DFT results

MgZn7Se8 (space group F-43m), Al on Zn's site, site 24g at 0 0.25 0.25, in the growth that favours it most by r2SCAN with HSE06 band edges => defect formation energy E^f for a mid-gap Fermi level -0.38 eV